Ca3O12SbTi5 (Cm, #8), middle dopant–dopant configuration by HSE06 (remark: doubtful: it includes the strain energy of another functional's geometry) -> E_int of the pair (< 0 for attraction) 0.390 eV
La5As4Br (I4/m) by r2SCAN+rVV10 -> average Bader charge of La 1.60 e, average Bader charge of As -1.77 e, average Bader charge of Br -0.89 e
Sc5Ir2Au2 (Cmce) by r2SCAN -> reflectance at 450 nm 49 %, reflectance at 550 nm 50 %, reflectance at 633 nm 57 %, reflectance at 650 nm 58 %
AsBrS (P2_1/c, #14) by r2SCAN+rVV10 -> cV(298 K) 0.372 J g⁻¹ K⁻¹
wurtzite GaAs (P63mc), +6.75% shear strain between [0001] and [11-20] by PET-MAD-S 1.6 (machine-learned potential) -> energy relative to the unstrained structure 10.88 meV per atom, tangential stress 2.291 GPa
Ba4Ge (I4/m) by PBEsol -> lowest optical-branch frequency at the BZ center (negative for an imaginary mode) 42.61 cm⁻¹
Mg3HfZr2N6 (C2/m) by r2SCAN shifted to the HSE06 gap -> calculated offset of the absorption onset above the band gap 1.09 eV, direct absorption onset at α = 10 μm⁻¹ 3.23 eV, linear absorption coefficient (direct transitions, 589 nm) 0.00 per μm, ideal solar conversion efficiency of a 0.5 micron thick PV cell without phonon-assisted absorption 2.2 %
Hf2Pt (Fd-3m, #227) by r2SCAN -> bulk elastic modulus 161 GPa